Computed values

[r2SCAN+U] Sr2La2Cu3FeO10 [Pbam]: net magnetic moment = 0.00 μB/formula unit
[r²SCAN] MoFeB [Pnma]: net magnetic moment = 0.00 μB/formula unit
[PBEsol] AgCo4Ni3 [C2/m] (remark: another spin order may be lower): net magnetic moment = 8.45 μB/formula unit
[r²SCAN] CrNi3B4 [Pm]: net magnetic moment = 0.3 μB/formula unit
[r²SCAN] Zr2MoSnTe8 [P2/m] (remark: another spin order may be lower): net magnetic moment = 1.52 μB/formula unit
[r²SCAN] Ca2MnBiO6 [C2/m] (remark: other calculations of this phase find no net moment): net magnetic moment = 3.18 μB/formula unit
[PBE] Sc3Mn2Pd4Pb6 [Immm] (remark: another spin order may be lower): net magnetic moment = 8.80 μB/formula unit
[revPBE0] GdNaS2 [R-3m] (remark: other calculations of this phase find no net moment): net magnetic moment = 7.0 μB/formula unit
[r²SCAN] RbTlTiO3 [Cmcm]: net magnetic moment = 0.00 μB/formula unit
[PBEsol] Fe4CoPdNi2 [I4/mmm] (remark: another spin order may be lower): net magnetic moment = 13.66 μB/formula unit
[r2SCAN+rVV10] GdIn7Se20 [P2_1] (remark: the magnetic order is undecided): net magnetic moment = 7.0 μB/formula unit
[r2SCAN+rVV10] Ba2PdUO6 [C2/m]: net magnetic moment = 0.00 μB/formula unit
[r2SCAN+rVV10] In5Sb4Te [I-4]: net magnetic moment = 0.00 μB/formula unit
[r²SCAN] Ta3AlN [Cmcm]: net magnetic moment = 0.00 μB/formula unit
[r²SCAN] Mg3Ag2H2 [I4/mmm]: net magnetic moment = 0.00 μB/formula unit
[HSE06] BaIrPtS2O4 [C2] (remark: another spin order may be lower): net magnetic moment = 3.00 μB/formula unit